Computed values

With TPSS, we obtain for SnGe₅ (space group P3m1, No. 156) a unit cell volume (6 atoms) of 154.4 Å³.
Calculations on NiAs-type NbS (space group P63/mmc) with LDA yield a unit cell volume of 59.22 Å³ and a number of formula units Z of 2.
With r²SCAN+rVV10, we obtain for RbTaN₂Br₆ (space group I4̄m2, No. 119) a unit cell volume of 585.0 Å³ and a number of atoms in the cell of 20.
Calculations on BiMgSe₂ (space group R3̄m, No. 166) with r²SCAN+rVV10 yield a unit cell volume (hexagonal axes) of 309.8 Å³, a number of atoms in the cell of 12 and a volume per atom of 25.82 Å³.
With r²SCAN+rVV10, we obtain for Sc₃AsO₆ (space group P3, No. 143) a unit cell volume (80 atoms) of 1042 Å³.
With r²SCAN+D3(BJ), we obtain for AgGaP₂Se₅S (space group P1, No. 1) a unit cell volume of 231.1 Å³ and a number of formula units Z of 1.
With PBEsol, we obtain for vanadium monoboride (space group I4₁/amd, No. 141) a unit cell volume of 141.8 Å³ and a number of formula units Z of 8.
Calculations on Mn₅H₂F₈ (space group Pbcn, No. 60) with r²SCAN+U yield a unit cell volume of 741.0 Å³ and a number of atoms in the cell of 60.
With r²SCAN+rVV10, we obtain for Tl₂ThBr₆ (space group C2/c, No. 15) a unit cell volume (Z = 4) of 1143 Å³.
With PET-OMAD-S (machine-learned potential), we obtain for ScCu₄In (space group F4̄3m, No. 216) a unit cell volume of 339.4 Å³ and a number of formula units Z of 4.
With r²SCAN, we obtain for Sn₇Ge (space group Cm, No. 8) a unit cell volume of 538.6 Å³, a number of formula units Z of 2 and a volume per atom of 33.66 Å³.
Calculations on Sc2Hf3Fe2 (space group C2/m) with r²SCAN yield a unit cell volume (14 atoms) of 269.9 Å³.